Crystal	Space group	Functional	Result
Cs₄BaSr₃Bi₄	I4̄2m	PET-OMAD-S (machine-learned potential)	cell volume V (24 atoms) 1193 Å³
Zr₄Rh₃Pt	Pm	r2SCAN meta-GGA	unit cell volume (Z = 1) 146.7 Å³; volume per atom 18.34 Å³